Computed values

When the 121Sb Mössbauer spectrum of Ta2NbSb (P42/mmc) is calculated with r2SCAN, the isomer shift against InSb (Sb) is 3.64 mm/s, the quadrupole coupling (Sb) is -0.74 mm/s, the field gradient Vzz (Sb) is 1.69 ×10²¹ V/m² and the field gradient's asymmetry (Sb) is 0.59.
When the (001) facet of CaBi2O4 (C2/m) (O termination above Bi) is calculated with r2SCAN, the calculated gap at face is 2.24 eV.
When Mg2HgZnSe4 (I-42m) is calculated with r2SCAN and r2SCAN+rVV10 (remark: signs depend on the cell's orientation), the ions' part of the Pockels coefficient (r63) is 2.92 pm/V and the ions' part of the Pockels coefficient (r41) is 1.39 pm/V.
When Sc4Mg3Pd (P4/mmm) is calculated with r2SCAN, the unscreened plasma energy of free electrons is 3.40 eV, the least unscreened plasma energy over polarisations is 3.31 eV, the lowest plasmon is 11.82 eV, the plasmonic quality −ε1/ε2 at 633 nm is 0.28, the sunlight absorbed by an opaque piece is 41 % and the daylight through a 10 nm film is 34 %.
When C12H12Na2O14Rb2 (P-1) is calculated with r2SCAN+rVV10, the elastic constant (C45) is 14.5 GPa, the elastic constant (C46) is 13.1 GPa and the elastic constant (C56) is 10.0 GPa.
We ran PBEsol+SOC on MnFe2Co (I4/mmm) (remark: doubtful: the run may have ended in a false, metastable or unconverged electronic or spin state) and found that its net magnetic moment is 0.5 μB/atom.
When Ba2CeBiO6 (R-3) is calculated with r2SCAN, the formation energy is -2.7 eV/atom.
We ran r2SCAN on fcc indium and found that its colour CIELAB (L*) is 96, its colour CIELAB (a*) is 0.00, its colour CIELAB (b*) is -1 and its colour CIELAB (C*) is 1.